DFT results

compound & space group & method & result \\
\hline
LaNi4Sb2 & P42/mnm, no. 136 & DFT (r2SCAN) & mean Bader charge (La) 1.42 e; mean Bader charge (Ni) -0.14 e; mean Bader charge (Sb) -0.42 e \\
manganese(II) phosphate (Mn3(PO4)2) & P-1, no. 2 & r2SCAN+U & mean Bader charge (Mn) 1.59 e; mean Bader charge (P) 3.87 e; mean Bader charge (O) -1.56 e \\
Y5Au2Bi & I4/mcm, no. 140 & DFT (r2SCAN) & mean Bader charge (Y) 1.47 e; mean Bader charge (Au) -2.49 e; mean Bader charge (Bi) -2.10 e \\
C35H30BrFN4O4 & P1 & r2SCAN+rVV10 & mean Bader charge (C) 0.22 e; mean Bader charge (H) 0.07 e; mean Bader charge (O) -1.21 e; mean Bader charge (N) -1.06 e; mean Bader charge (Br) -0.08 e; mean Bader charge (F) -0.66 e \\
NiPt & P2, no. 3 & DFT (r2SCAN) & mean Bader charge (Ni) 0.33 e; mean Bader charge (Pt) -0.33 e \\
Sr6AuP2N & P21/c, no. 14 & r2SCAN+rVV10 & mean Bader charge (Sr) 1.33 e; mean Bader charge (Au) -1.80 e; mean Bader charge (P) -2.07 e; mean Bader charge (N) -2.03 e \\
Ti4Zn3Sn & Pmma, no. 51 & DFT (r2SCAN) & mean Bader charge (Ti) 0.94 e; mean Bader charge (Zn) -0.87 e; mean Bader charge (Sn) -1.16 e \\
Tl5AuCl8 & I-4, no. 82 & r2SCAN+rVV10 & mean Bader charge (Tl) 0.73 e; mean Bader charge (Au) 0.84 e; mean Bader charge (Cl) -0.56 e \\
Sc2AlSn2 & Immm & DFT (r2SCAN) & mean Bader charge (Sc) 1.45 e; mean Bader charge (Al) 0.39 e; mean Bader charge (Sn) -1.65 e \\
Cs3RbMn2I8 & P-3m1 & r2SCAN+U+rVV10 & mean Bader charge (Cs) 0.86 e; mean Bader charge (Rb) 0.79 e; mean Bader charge (Mn) 1.17 e; mean Bader charge (I) -0.72 e \\
In5GaI6 & C2/m & r2SCAN+rVV10 & mean Bader charge (In) 0.62 e; mean Bader charge (Ga) 0.56 e; mean Bader charge (I) -0.61 e \\
La2MgAu4Sn3 & P-4m2, no. 115 & DFT (r2SCAN) & mean Bader charge (La) 1.59 e; mean Bader charge (Mg) 1.54 e; mean Bader charge (Au) -1.31 e; mean Bader charge (Sn) 0.17 e \\
Sc6Sb5Se & C2/m & DFT (r2SCAN) & mean Bader charge (Sc) 1.59 e; mean Bader charge (Sb) -1.62 e; mean Bader charge (Se) -1.45 e \\
Tl2PbTa2O7 & I4/mmm, no. 139 & DFT (r2SCAN) & mean Bader charge (Tl) 0.77 e; mean Bader charge (Pb) 1.47 e; mean Bader charge (Ta) 3.01 e; mean Bader charge (O) -1.29 e \\
Mg2Ag5Al5 & Pmmm, no. 47 & DFT (r2SCAN) & mean Bader charge (Mg) 1.60 e; mean Bader charge (Ag) -1.25 e; mean Bader charge (Al) 0.61 e \\
Mn4Co3Rh & I4/mmm, no. 139 & DFT (r2SCAN) & mean Bader charge (Mn) 0.56 e; mean Bader charge (Co) -0.42 e; mean Bader charge (Rh) -1.00 e \\
NiRu3Sb8 & P2/m, no. 10 & DFT (r2SCAN) & mean Bader charge (Ni) -0.20 e; mean Bader charge (Ru) -0.41 e; mean Bader charge (Sb) 0.18 e \\
LaPt4Au & F-43m, no. 216 & DFT (r2SCAN) & mean Bader charge (La) 1.72 e; mean Bader charge (Pt) -0.38 e; mean Bader charge (Au) -0.22 e \\
LaMg5Ni & Cmcm & DFT (r2SCAN) & mean Bader charge (La) 0.97 e; mean Bader charge (Mg) 0.49 e; mean Bader charge (Ni) -3.44 e \\
Cs3BiO3 & P213, no. 198 & r2SCAN+rVV10 & mean Bader charge (Cs) 0.81 e; mean Bader charge (Bi) 1.46 e; mean Bader charge (O) -1.29 e \\
SrIrGe & P-6m2, no. 187 & DFT (r2SCAN) & mean Bader charge (Sr) 1.42 e; mean Bader charge (Ir) -1.35 e; mean Bader charge (Ge) -0.07 e \\
Cs3LiP2O7 & C2221, no. 20 & DFT (r2SCAN) & mean Bader charge (Cs) 0.88 e; mean Bader charge (Li) 0.91 e; mean Bader charge (P) 3.84 e; mean Bader charge (O) -1.61 e \\
RbHf2Br9 & P2/c & r2SCAN+rVV10 & mean Bader charge (Rb) 0.89 e; mean Bader charge (Hf) 2.29 e; mean Bader charge (Br) -0.61 e \\
Cd5(BO3)3F & Cm, no. 8 & DFT (r2SCAN) & mean Bader charge (Cd) 1.39 e; mean Bader charge (B) 2.41 e; mean Bader charge (O) -1.49 e; mean Bader charge (F) -0.78 e \\
Nb5V2Mo4 & C2/m & DFT (r2SCAN) & mean Bader charge (Nb) 0.20 e; mean Bader charge (V) 0.46 e; mean Bader charge (Mo) -0.48 e \\
La8As3NSe4 & R-3m & r2SCAN+rVV10 & mean Bader charge (La) 1.61 e; mean Bader charge (As) -1.78 e; mean Bader charge (N) -1.88 e; mean Bader charge (Se) -1.42 e \\
BaLa3In2 & Pm, no. 6 & DFT (r2SCAN) & mean Bader charge (Ba) 0.88 e; mean Bader charge (La) 0.96 e; mean Bader charge (In) -1.87 e \\
Fe4Ni15Si & P4/mmm, no. 123 & DFT (r2SCAN) & mean Bader charge (Fe) 0.53 e; mean Bader charge (Ni) -0.17 e; mean Bader charge (Si) 0.39 e \\
Mg3Pt2In & Cmmm & DFT (r2SCAN) & mean Bader charge (Mg) 1.58 e; mean Bader charge (Pt) -2.07 e; mean Bader charge (In) -0.59 e \\
Sc6Mn2Ga & Immm, no. 71 & DFT (r2SCAN) & mean Bader charge (Sc) 1.12 e; mean Bader charge (Mn) -2.14 e; mean Bader charge (Ga) -2.44 e \\
Au7In2Ga2 & C2/m & DFT (r2SCAN) & mean Bader charge (Au) -0.46 e; mean Bader charge (In) 0.86 e; mean Bader charge (Ga) 0.74 e \\
Ag4In5Ga2 & P-1, no. 2 & DFT (r2SCAN) & mean Bader charge (Ag) -0.29 e; mean Bader charge (In) 0.18 e; mean Bader charge (Ga) 0.12 e \\